Simulation summary

Compound	Symmetry	Method	Result
B2BaSe4	Cc	r2SCAN+rVV10	average on-site force constant of Ba 48 N/m; average on-site force constant of B 241 N/m; average on-site force constant of Se 169 N/m
CrCu6O8	Pm-3	r2SCAN+U	average on-site force constant of Cu 245 N/m; average on-site force constant of Cr 211 N/m; average on-site force constant of O 213 N/m
BaF6Mg2	P4/mmm	DFT-r2SCAN	average on-site force constant of Ba 141 N/m; average on-site force constant of Mg 185 N/m; average on-site force constant of F 102 N/m
Pd2Se3	Cmcm	r2SCAN+rVV10	average on-site force constant of Pd 163 N/m; average on-site force constant of Se 140 N/m
AlGeTe3	P-31m	r2SCAN+rVV10	average on-site force constant of Al 78 N/m; average on-site force constant of Ge 192 N/m; average on-site force constant of Te 98 N/m
INd3S8Si2	C2/c	DFT-r2SCAN	average on-site force constant of Nd 104 N/m; average on-site force constant of Si 324 N/m; average on-site force constant of S 148 N/m; average on-site force constant of I 47 N/m
BaC2O4·2H2O	P21/c	r2SCAN+rVV10	average on-site force constant of Ba 107 N/m; average on-site force constant of H 254 N/m; average on-site force constant of C 863 N/m; average on-site force constant of O 451 N/m
ordered GeTe0.5Se0.5	Pm	r2SCAN+rVV10	average on-site force constant of Ge 67 N/m; average on-site force constant of Te 80 N/m; average on-site force constant of Se 75 N/m